First-principles data

Within r²SCAN+U, the (021) surface of Sr4Fe4O11 in Cmmm (ending in O over Fe4O5, from the bulk band edges) is found to have a surface EA of 5.37 eV.
Within r²SCAN, KZnUN3 in P2_1/m is found to have an electron effective mass me* along the b direction of 4.3 mₑ, a me* along a of 8.2 mₑ and an effective mass of electrons along the ab-plane normal of 38 mₑ.
Within MS0, NdPt2SiGe in I4mm (under +1.2% shear between [001] and [100]) is found to have a density of states N(E) averaged over approximately EF ± 0.2 eV of 0.768 states/eV per atom, a spin polarisation in the vicinity of the Fermi level of 0.90 % and a largest single-site spin moment (m_max) of 2.655 Bohr magnetons.
Within r²SCAN, Sr2CaRhO6 in P2_1/c is found to have a ⟨q_Bader⟩(Sr) of 1.63 e, a ⟨q_Bader⟩(Ca) of 1.56 e, a ⟨q_Bader⟩(Rh) of 2.02 e and a ⟨q_Bader⟩(O) of -1.14 e.
BP4S3Br3 in P2_1/m was studied in r²SCAN+rVV10, where its B–P nearest-neighbor distance equals 1.99 Å, its B–Br nearest-neighbor distance equals 2.00 Å and its P–S nearest-neighbor distance equals 2.08 Å.
Within HSE06+D3, AsCl2Br in P1 (at 2 GPa) is found to have a mean atomic volume of 28.2 Å³ per atom.
Within r²SCAN, CuMgF5 in Immm is found to have a hole mass along the b-axis of 1.6 mₑ, a c-axis hole effective mass of 10 mₑ and a hole effective mass along a of 29 mₑ.
Hf6WSb2 in P-62m was studied in r²SCAN, where its Hf 5d orbital occupancy per atom equals 3.1, its DOS-weighted average of E − EF over occupied Hf 5d states equals -2.06 eV, its W 5d orbital occupancy per atom equals 5.1, its DOS-weighted average of E − EF over occupied W 5d states equals -2.22 eV, its Sb 5s orbital occupancy per atom equals 1.4 and its DOS-weighted average of E − EF over occupied Sb 5s states equals -10.58 eV.
Pb7In3O2 in Cmmm was studied in MACE-MPA-0 (machine-learned potential), where its min. optical phonon freq. at Γ (imag. as negative) equals -119.6 cm-1.
Within r²SCAN, GaAl7 in Fm-3m is found to have a Ga-site Vzz of 0.00 ×10²¹ V/m².
Sr2(NO3)(OH)3 in P-62m was studied in r²SCAN, where its elastic stiffness constant C11 equals 98.6 GPa, its elastic stiffness constant C12 equals 52.7 GPa, its elastic stiffness constant C13 equals 32.4 GPa, its elastic stiffness constant C33 equals 116 GPa and its elastic stiffness constant C44 equals 13.1 GPa.
Within r²SCAN, Ca3Pd in Cmcm (remark: metallic, and in good metals electrons carry most of the heat) is found to have a B/G ratio of 1.97, a longitudinal speed of sound of 3.85 km s⁻¹, a shear sound velocity of 2.12 km s⁻¹, an average speed of sound of 2.36 km s⁻¹, a ΘD of 222 K and a κ_min of 0.45 W m-1 K-1.